{"compound": "Fr₂RbH₃", "space_group": "I4/mmm, tetragonal", "system": "biaxial ε_∥ = -3%, (100) plane", "method": "DFT-PBEsol", "lowest ω_opt(Γ) (< 0 if imaginary) [cm^-1]": 21.68, "direction-averaged optical dielectric constant": 3.684, "long-wavelength refractive index n_∞ averaged over polarisation directions": 1.919}
{"compound": "La₇Pt₂Ge₂", "space_group": "Imm2, orthorhombic", "method": "DFT-r2SCAN", "n(Ge 4s) per atom summed over filled states": 1.4, "mean energy of the filled germanium 4s states measured from the Fermi level [eV]": -7.89, "n(Ge 4p) per atom summed over filled states": 3.0, "mean energy of the filled germanium 4p states measured from the Fermi level [eV]": -1.71}
{"compound": "CaNiP₄O₁₂", "space_group": "C2/c, monoclinic", "method": "r²SCAN+U", "size of the Ni NMR quadrupolar coupling C_Q [MHz]": 6.05, "max. NQR freq. (Ni) [MHz]": 3.05}
{"compound": "Ta4FePt", "space_group": "P4/mcc", "method": "r²SCAN+SOC", "magnetocrystalline anisotropy energy per unit volume [MJ/m³]": -3.44, "magneto-crystalline anisotropy energy E_MCA [meV per magnetic atom]": -2.1, "spin magnetization [T]": 0.08}
{"compound": "Gd₄Zr₃O₁₂", "space_group": "P-1, triclinic", "method": "DFT-r2SCAN", "highest lattice vibrational frequency [cm^-1]": 716, "highest zone-center longitudinal optical phonon frequency [cm^-1]": 714, "DOS-weighted average phonon frequency ω_av [cm^-1]": 325, "Θ_D from the first moment of the phonon DOS [K]": 623, "widest phononic band gap [cm^-1]": 26, "zero-point vibrational energy [meV per atom]": 60.4}
{"compound": "Zr₅CBi₃", "space_group": "P6₃/mcm, hexagonal", "method": "DFT-r2SCAN", "Zr 4d PDOS at E_F (states/eV/Zr atom)": 0.97, "C 2p PDOS at E_F (states/eV/C atom)": 0.18, "Bi 6s PDOS at E_F (states/eV/Bi atom)": 0.046, "Bi 6p PDOS at E_F (states/eV/Bi atom)": 0.14}
{"compound": "K₂GeBr₄", "space_group": "Fdd2, orthorhombic", "method": "r²SCAN+rVV10", "E_above_hull [meV per atom]": 41, "energy of cohesion [eV per atom]": 3.05, "crystal density [g/cm^3]": 3.32}
{"compound": "Al₀.₁₂₅Ga₀.₈₇₅Sb/In₀.₁₂₅Al₀.₈₇₅Sb on a (001) GaSb substrate", "method": "HSE06+SOC", "conduction band step from Al₀.₁₂₅Ga₀.₈₇₅Sb to In₀.₁₂₅Al₀.₈₇₅Sb [eV]": 0.361, "valence band step from In₀.₁₂₅Al₀.₈₇₅Sb to Al₀.₁₂₅Ga₀.₈₇₅Sb [eV]": 0.275, "calculated band gap of Al₀.₁₂₅Ga₀.₈₇₅Sb [eV]": 0.716, "calculated band gap of In₀.₁₂₅Al₀.₈₇₅Sb [eV]": 1.352}
{"compound": "SrCa3O4", "space_group": "C2/m", "system": "(101) surface", "method": "r²SCAN+U", "E_surf [J/m²]": 0.72}
{"compound": "Ta₂VRh₉", "space_group": "P4/mmm, tetragonal", "method": "DFT-r2SCAN", "calculated energy gap including spin-orbit interaction [eV]": 0.00}
{"compound": "Hf₆FeCo₅", "space_group": "Immm, orthorhombic", "method": "DFT-r2SCAN", "average atomic basin volume of hafnium from Bader analysis [Å^3]": 14.1, "average atomic basin volume of iron from Bader analysis [Å^3]": 17.6, "average atomic basin volume of cobalt from Bader analysis [Å^3]": 17.6}
{"compound": "Fddd RuAl₂(101) on a Pnma Ca₂Ge(001) substrate, lattice match 2", "method": "r²SCAN+rVV10", "ideal work of separation (W_sep) [J/m²]": 1.72, "minimum interfacial distance [angstrom]": 2.64, "interface dipole Δ [eV]": 2.17}
{"compound": "ZnBeTe2", "space_group": "I-42d", "method": "DFT-r2SCAN", "powder SHG coefficient [pm/V]": 21.5, "largest second-harmonic generation d coefficient for all-parallel polarisations [pm/V]": 29.3, "Miller's delta [pm/V]": 0.082}
{"compound": "Rb2LiInBr2Cl4", "space_group": "P-1", "method": "DFT-r2SCAN", "electron band mass [m0]": 0.69}
{"compound": "Ca₂Ta₂VO₈", "space_group": "C2/c, monoclinic", "method": "DFT-HSE06", "calculated smallest direct gap [eV]": 2.74, "calculated energy gap including spin-orbit interaction [eV]": 2.68}
{"compound": "KCuScF6", "space_group": "C2", "method": "DFT-r2SCAN", "E_above_hull [meV per atom]": 54, "energy of cohesion [eV per atom]": 4.73, "crystal density [g/cm^3]": 3.01}
{"compound": "La₂OTe₂", "space_group": "Ibam, orthorhombic", "method": "r²SCAN+SOC", "remark": "The undoped crystal's own electrons and holes change the coefficient by 10 μV/K or more up to 10¹⁸ per cm³ at 600 K and up to 10¹⁹ at 900 K, and the second set's often at heavier doping and lower temperature too. Those values, of which some even have their sign reversed, hang on the gap, and on giving electrons and holes the same relaxation time. r2SCAN usually makes a gap too narrow. HSE06 gives these bands a gap of 0.59 eV", "c-axis electrical conductivity per relaxation time σ/τ of the undoped material at 300 K [×10¹⁸ per Ω m s]": 0.0010, "c-axis electrical conductivity per relaxation time σ/τ of the undoped material at 600 K [×10¹⁸ per Ω m s]": 0.11, "c-axis electrical conductivity per relaxation time σ/τ of the undoped material at 900 K [×10¹⁸ per Ω m s]": 0.66}
{"compound": "Sr2HfVO6", "space_group": "C2/m", "method": "r²SCAN+U and HSE06", "high-frequency dielectric constant ε_∞": 4.63, "ε_ion": 42.6, "refractive index": 2.15, "birefringence": 0.067, "below-bandgap Fresnel reflectance": 0.133, "electronic polarizability volume [Å³ per formula unit]": 16.4}
{"compound": "InAlN₂", "space_group": "Pmc2₁, orthorhombic", "system": "vacant aluminum site, in equilibrium with the host's decomposition products", "method": "r²SCAN with HSE06 band edges", "formation energy at the VBM for charge state +3 [eV]": 2.81, "formation energy at the VBM for charge state +2 [eV]": 3.73, "formation energy at the VBM for charge state +1 [eV]": 4.45, "formation energy at the VBM for charge state -1 [eV]": 7.85, "formation energy at the VBM for charge state -2 [eV]": 9.74, "formation energy at the VBM for charge state -3 [eV]": 12.00}
{"compound": "NbVMn₂", "space_group": "P4/mmm, tetragonal", "method": "DFT-r2SCAN", "slope of ln(magnetic moment) vs. ln(volume)": 2.29, "bulk modulus under hydrostatic loading [GPa]": 84.4}
{"compound": "Ca₄MgCdP₂As₂", "space_group": "Cm, monoclinic", "system": "biaxial ε_∥ = +0.5%, (001) plane", "method": "DFT-HSE06", "calculated lowest direct band-gap energy E_dir [eV]": 2.074, "energy relative to the unstrained structure [meV per atom]": 0.359, "avg. in-plane stress (+ = tension) [GPa]": 0.532}
{"compound": "Na₆NiBr₆Cl₂", "space_group": "Fm-3m, cubic", "method": "r²SCAN+U+rVV10 shifted to the HSE06 gap", "photon energy at which the direct absorption coefficient reaches 10 μm⁻¹ [eV]": 4.36, "direct optical absorption coefficient α at λ = 589 nm [per μm]": 0.00, "ideal solar cell efficiency η (thickness L = 0.5 μm, direct absorption) [%]": 0.0}
{"compound": "Sr₂CoMoO₆", "space_group": "C2/m, monoclinic", "system": "Sr 3d, reference: strontium, in space group 225", "method": "DFT-r2SCAN", "core-level binding energy referenced to the VBM [eV]": 132.83, "core-level binding energy shift [eV]": -1.37, "initial-state contribution to the core-level shift [eV]": -2.87, "core-hole screening contribution to the binding energy shift [eV]": 1.50}
{"compound": "Sc₆C₂O", "space_group": "C2/m, monoclinic", "method": "DFT-r2SCAN", "unscreened Drude plasma frequency ħω_p [eV]": 2.66, "lowest of the three principal unscreened plasma energies [eV]": 1.34, "ħω of the lowest plasmon [eV]": 12.47, "quasi-static Q_LSPR (−ε_1/ε_2) at 633 nm": 0.05, "fraction of incident sunlight absorbed by an opaque specimen [%]": 55, "T_vis of a 10 nm film [%]": 49}
{"compound": "RuB₄", "space_group": "Pmmn, orthorhombic", "method": "DFT-r2SCAN", "average QTAIM charge of Ru [e]": 0.09, "average QTAIM charge of B [e]": -0.02}
{"compound": "FeNi₆Rh₂", "space_group": "C2/m, monoclinic", "method": "r²SCAN+SOC", "spin magnetization [T]": 1.06}
{"compound": "RbOsO₄", "space_group": "I4₁/a, tetragonal", "method": "DFT-r2SCAN", "size of the O NMR quadrupolar coupling C_Q [MHz]": 4.23, "max. NQR freq. (O) [MHz]": 1.14}
{"compound": "CrF3", "space_group": "Pnma", "method": "DFT-HSE06", "calculated smallest direct gap [eV]": 5.21}
{"compound": "Cd2P2O7", "space_group": "P-1", "system": "neutral O vacancy (site 5 of 7), 44-atom cell", "method": "DFT-HSE06", "calculated max. energy gap near E_F [eV]": 3.812, "calculated energy gap between occupied and unoccupied states [eV]": 3.812}
{"compound": "SrMnO(BO₃)", "space_group": "Pnma, orthorhombic", "system": "at T = 600 K", "method": "r²SCAN+U", "lattice thermal conductivity along the a axis within a single 100 nm grain [W/(m K)]": 1.4, "lattice thermal conductivity along the b axis within a single 100 nm grain [W/(m K)]": 2.0, "κ_L along c in a single 100 nm grain [W/(m K)]": 1.6}
{"compound": "Rb₂KAg₃P₂", "space_group": "R-3m, rhombohedral", "method": "the Bethe-Salpeter equation (on r²SCAN's bands)", "lowest singlet exciton binding energy from the Bethe–Salpeter equation [eV]": 0.156, "oscillator strength of the first bright exciton along its strongest polarization direction [per nm³]": 1.4, "total oscillator strength of the lowest bright exciton [per nm³]": 0.93, "offset above S_1 of the lowest singlet exciton that is not optically dark [meV]": 0.000, "splitting between the lowest singlet and the lowest bright exciton [meV]": 0.000}
{"compound": "amorphous Si0.9Ge0.1O2 on Si", "method": "dielectric-dependent PBE0", "remark": "a learned potential made the glass; this method failed its lab check", "calculated dielectric film band gap (E_g) [eV]": 9.244}